Calculated properties

Within HSE06 hybrid DFT, Cl1 Cs1 Te2 U1 in #11 is found to have a calculated smallest direct gap of 1.72 eV.
Within r²SCAN+rVV10, Ga4 Se7 Sn1 in #31 is found to have an energy above hull (E_hull) of 19 meV per atom, an E_coh of 3.52 eV/atom, a ρ of 4.98 g/cc and an energy of formation including the spin-orbit interaction of -0.642 eV/atom. When Ga4 Se7 Sn1 (orthorhombic) is measured, the density is 5.08 g/cm³.
Within r²SCAN+rVV10, Ba1 La1 Rh1 in #166 is found to have a calculated monolayer energy gap of 0.00 eV.
Au1 Rh1 Ta1 Zn1 in #99 was studied in r2SCAN meta-GGA, where its (Vxx − Vyy)/Vzz at the Ta site equals 0.00, its EFG Vzz (Rh) equals 1.84 ×10²¹ V/m² and its (Vxx − Vyy)/Vzz at the Rh site equals 0.00.
Within r2SCAN meta-GGA, Th2Pd in I4/mcm is found to have a ρ of 11.86 g/cc, a decomposition energy ΔEd (compound minus competing phases) of 1 meV per atom, an E_coh of 5.84 eV/atom and a DOS at EF of 0.97 per eV per atom.
(NH4)2SrFe(CN)6 in P21/c was studied in r²SCAN+rVV10, where its energy above hull (E_hull) equals 107 meV per atom, its E_coh equals 4.84 eV/atom and its ρ equals 1.89 g/cc.
KB6 in Pm-3m was studied in r2SCAN meta-GGA, where its absorption cross section per particle volume (C_abs/V) for a small sphere immersed in water, 400 to 700 nm equals 11 μm²/μm³ and its absorption cross section per particle volume (C_abs/V) for a small sphere immersed in water, 700 to 1350 nm equals 39 μm²/μm³.
Within r2SCAN meta-GGA, Sr2YbTaO6 in P21/c is found to have a mh* (⊥ ab plane) of 7.7 m_e and an effective mass of holes in the b direction of 25 m_e.
Within r²SCAN+rVV10, As3 Ni2 Ti4 in #11 is found to have a ρ of 6.88 g/cc, a decomposition energy ΔEd (compound minus competing phases) of 32 meV per atom, an E_coh of 5.17 eV/atom and a DOS at EF of 0.66 per eV per atom.
Mg1 O6 Pt1 Sr2 in #148 was studied in r2SCAN meta-GGA, where its volume dependence of the magnetic moment, ∂ln m/∂ln V equals 0.04 and its K equals 139 GPa.
Within r2SCAN meta-GGA, NaRaY(BO3)2 in R-3 is found to have an electron effective mass in the ab plane of 0.53 m_e and an electron mass parallel to the c-axis of 0.41 m_e.
Within r2SCAN meta-GGA, Se3 Sn2 Sr1 in #26 is found to have a r²SCAN bandgap excluding SOC of 0.54 eV.